{"compound": "scheelite-type CrYO₄", "method": "r2SCAN+U", "lattice vibrational entropy at 50 K [J/(mol K)]": 4.8, "lattice vibrational entropy at 100 K [J/(mol K)]": 24.0, "lattice vibrational entropy at 200 K [J/(mol K)]": 70.8, "lattice vibrational entropy at 298 K [J/(mol K)]": 110.4, "lattice vibrational entropy at 600 K [J/(mol K)]": 198.6, "lattice vibrational entropy at 1000 K [J/(mol K)]": 270.6}
{"compound": "Sr4FePtO8", "space_group": "Cmmm", "method": "r2SCAN+U", "lattice vibrational entropy at 50 K [J/(mol K)]": 25, "lattice vibrational entropy at 100 K [J/(mol K)]": 98, "lattice vibrational entropy at 200 K [J/(mol K)]": 241, "lattice vibrational entropy at 298 K [J/(mol K)]": 350, "lattice vibrational entropy at 600 K [J/(mol K)]": 573, "lattice vibrational entropy at 1000 K [J/(mol K)]": 746}
{"compound": "monoclinic Sn₂MgSe₄", "space_group": "C2/m", "method": "r2SCAN+rVV10", "lattice vibrational entropy at 50 K [J/(mol K)]": 49.0, "lattice vibrational entropy at 100 K [J/(mol K)]": 121.8, "lattice vibrational entropy at 200 K [J/(mol K)]": 224.7, "lattice vibrational entropy at 298 K [J/(mol K)]": 290.5, "lattice vibrational entropy at 600 K [J/(mol K)]": 410.2, "lattice vibrational entropy at 1000 K [J/(mol K)]": 498.4}
{"compound": "CsCl-type InLa", "space_group": "Pm3̄m", "method": "DFT-r2SCAN", "lattice vibrational entropy at 50 K [J/(mol K)]": 22.2, "lattice vibrational entropy at 100 K [J/(mol K)]": 48.6, "lattice vibrational entropy at 200 K [J/(mol K)]": 80.6, "lattice vibrational entropy at 298 K [J/(mol K)]": 100.0, "lattice vibrational entropy at 600 K [J/(mol K)]": 134.6, "lattice vibrational entropy at 1000 K [J/(mol K)]": 160.0}
{"compound": "orthorhombic Mn₂ErO₅", "space_group": "Pbam", "method": "r2SCAN+U", "lattice vibrational entropy at 50 K [J/(mol K)]": 6.4, "lattice vibrational entropy at 100 K [J/(mol K)]": 28.0, "lattice vibrational entropy at 200 K [J/(mol K)]": 82.4, "lattice vibrational entropy at 298 K [J/(mol K)]": 133.6, "lattice vibrational entropy at 600 K [J/(mol K)]": 251.2, "lattice vibrational entropy at 1000 K [J/(mol K)]": 347.2}
{"compound": "monoclinic Cr₂O₅P", "space_group": "C2/c", "method": "r2SCAN+U", "lattice vibrational entropy at 50 K [J/(mol K)]": 5.6, "lattice vibrational entropy at 100 K [J/(mol K)]": 26.4, "lattice vibrational entropy at 200 K [J/(mol K)]": 77.6, "lattice vibrational entropy at 298 K [J/(mol K)]": 124.8, "lattice vibrational entropy at 600 K [J/(mol K)]": 234.4, "lattice vibrational entropy at 1000 K [J/(mol K)]": 328.0}
{"compound": "orthorhombic BaGeSe₂", "space_group": "Pmc2₁", "method": "r2SCAN+rVV10", "lattice vibrational entropy at 50 K [J/(mol K)]": 27.2, "lattice vibrational entropy at 100 K [J/(mol K)]": 70.8, "lattice vibrational entropy at 200 K [J/(mol K)]": 130.8, "lattice vibrational entropy at 298 K [J/(mol K)]": 168.8, "lattice vibrational entropy at 600 K [J/(mol K)]": 237.2, "lattice vibrational entropy at 1000 K [J/(mol K)]": 288.0}
{"compound": "tetragonal AlGaBeSe₄", "space_group": "I4̄", "method": "DFT-r2SCAN", "lattice vibrational entropy at 50 K [J/(mol K)]": 22.4, "lattice vibrational entropy at 100 K [J/(mol K)]": 69.3, "lattice vibrational entropy at 200 K [J/(mol K)]": 149.8, "lattice vibrational entropy at 298 K [J/(mol K)]": 207.9, "lattice vibrational entropy at 600 K [J/(mol K)]": 322.0, "lattice vibrational entropy at 1000 K [J/(mol K)]": 409.5}